{"formula": "SnTiTe", "sg": "P3m1, #156", "xc": "MACE-MPA-0 (machine-learned potential)", "volume of the conventional unit cell [Å³]": 71.68, "number of atoms in the cell": 3}
{"formula": "Zn2CdMgS4", "sg": "P3m1, #156", "xc": "PBEsol", "volume of the conventional unit cell [Å³]": 170.7, "number of formula units Z": 1}
{"formula": "BSb", "sg": "Fmm2, #42", "xc": "rev-vdW-DF2", "volume of the conventional unit cell [Å³]": 183.5, "number of atoms in the cell": 8}
{"formula": "In4Ag15Sb", "sg": "P4/mmm, #123", "xc": "r2SCAN", "volume of the conventional unit cell [Å³]": 371.0, "number of formula units Z": 1, "volume per atom [Å³]": 18.55}
{"formula": "Li4BaTe3", "sg": "P4/mmm", "xc": "r2SCAN", "volume of the conventional unit cell [Å³]": 213.3, "number of atoms in the cell": 8}
{"formula": "SnTaSSe3", "sg": "Pm, #6", "xc": "optPBE-vdW", "volume of the conventional unit cell (Z = 1) [Å³]": 156.1}
{"formula": "ThLuCaB3N6", "sg": "P-1, #2", "xc": "r2SCAN", "volume of the conventional unit cell [Å³]": 276.0, "number of atoms in the cell": 24, "volume per atom [Å³]": 11.50}
{"formula": "MgLi2I4", "sg": "Fd-3m, #227", "xc": "PBE", "volume of the conventional unit cell (56 atoms) [Å³]": 1864}
{"formula": "InAuTe2", "sg": "P1, #1", "xc": "PET-OMAD-S (machine-learned potential)", "volume of the conventional unit cell [Å³]": 237.1, "number of atoms in the cell": 8}
{"formula": "CdZnO4", "sg": "P2_1/c, #14", "xc": "r2SCAN", "volume of the conventional unit cell [Å³]": 131.6, "number of formula units Z": 2, "volume per atom [Å³]": 10.97}
{"formula": "TiRb2Br4I2", "sg": "C2/m, #12", "xc": "r2SCAN", "volume of the conventional unit cell (18 atoms) [Å³]": 650.8}
{"formula": "PbSiAs2", "sg": "I-42d", "xc": "r2SCAN", "volume of the conventional unit cell (Z = 4) [Å³]": 403.2}
{"formula": "LaOBr", "sg": "I4/mmm, #139", "xc": "r2SCAN", "volume of the conventional unit cell [Å³]": 332.3, "number of formula units Z": 4}
{"formula": "BP", "sg": "P6_3/mmc, #194", "xc": "MS2", "volume of the conventional unit cell (Z = 2) [Å³]": 40.48}
{"formula": "YScCu", "sg": "I4mm", "xc": "OFR2", "volume of the conventional unit cell (Z = 2) [Å³]": 131.5}
{"formula": "InAuCuSb", "sg": "P3m1", "xc": "PBE", "volume of the conventional unit cell (Z = 1) [Å³]": 85.59, "volume per atom [Å³]": 21.40}
{"formula": "Cr3TiO6", "sg": "R3, #146", "xc": "PBEsol", "volume of the conventional unit cell (hexagonal axes, Z = 3) [Å³]": 285.6}
{"formula": "AlCuRuNi", "sg": "F-43m, #216", "xc": "PBE", "volume of the conventional unit cell [Å³]": 203.2, "number of formula units Z": 4}
{"formula": "Tl3CsF4", "sg": "Cmm2, #35", "xc": "r2SCAN", "volume of the conventional unit cell (Z = 2) [Å³]": 381.0}
{"formula": "La2Fe2As3", "sg": "P2/c", "xc": "r2SCAN", "volume of the conventional unit cell (14 atoms) [Å³]": 324.2}
{"formula": "AgMo2P3O12", "sg": "C2/c, #15", "xc": "r2SCAN+rVV10", "volume of the conventional unit cell [Å³]": 964.1, "number of atoms in the cell": 72}
{"formula": "ZnK2Se2", "sg": "Ibam, #72", "xc": "PBEsol", "volume of the conventional unit cell [Å³]": 574.3, "number of formula units Z": 4}
{"formula": "monoclinic MoRb2O4", "xc": "r2SCAN", "volume of the conventional unit cell [Å³]": 566.7, "number of atoms in the cell": 28}
{"formula": "Mo3Ti", "sg": "P4/mmm, #123", "xc": "PBEsol", "volume of the conventional unit cell [Å³]": 61.03, "number of formula units Z": 1}